Calculated properties

r2SCAN gives orthorhombic AlPdY a ⟨v_F²⟩^(1/2) of 0.45 ×10⁶ m/s, an electron–phonon coupling-weighted log-average phonon energy ħω_log of 13 meV, a coupling-weighted RMS phonon energy of 17 meV, an electron-phonon coupling constant λ times mean square phonon energy of 110 meV², a λ-weighted median phonon energy of 13 meV and a phonon cutoff energy of 36 meV.
r2SCAN predicts that LaRh<sub>2</sub>Zn<sub>4</sub> (space group P4<sub>2</sub>/mnm) has a ⟨v_F²⟩^(1/2) of 0.65 ×10⁶ m/s, an electron–phonon coupling-weighted log-average phonon energy ħω_log of 9.8 meV, a coupling-weighted RMS phonon energy of 13 meV, an electron-phonon coupling constant λ times mean square phonon energy of 64 meV², a λ-weighted median phonon energy of 9.6 meV and a phonon cutoff energy of 28 meV.
r2SCAN predicts that CsC8 (space group P6/mmm) has a ⟨v_F²⟩^(1/2) of 0.62 ×10⁶ m/s, an electron–phonon coupling-weighted log-average phonon energy ħω_log of 43 meV, a coupling-weighted RMS phonon energy of 120 meV, an electron-phonon coupling constant λ times mean square phonon energy of 5100 meV², a λ-weighted median phonon energy of 75 meV and a phonon cutoff energy of 190 meV.